wurtzite GaN (P63mc), B on Ga's site next to interstitial Ga
functional: HSE06
total magnetization for charge state q = +1: 0 μ_B
total magnetization for charge state q = 0: 1 μ_B

monoclinic zirconia (P21/c), Al_Zr–La_Zr pair
functional: HSE06
total magnetization for charge state q = -2: 0 μ_B